Simulation summary

With GW (G0W0@r²SCAN), we obtain for tetragonal MgAg2GeS4 (space group I-4, tetragonal) a computed E_g of 2.60 eV. Measurements on PbF2 (Fm-3m) find a shear modulus of 22.7 GPa (β), a Young's modulus of 60.6 GPa (β), a C11 of 88.8 GPa (fluorite, single crystal), a C12 of 47.2 GPa (fluorite, single crystal) and a C44 of 24.54 GPa (cubic, single crystal, 300 K). With DFT (PBE), we obtain for cubic PbF2 an isotropic shear modulus μ (Hill approximation) of 22.80 GPa, a Hill Young's modulus E_H of 61.44 GPa, a stiffness matrix element C11 of 103.1 GPa, a stiffness matrix element C12 of 49.06 GPa and a stiffness matrix element C44 of 20.36 GPa.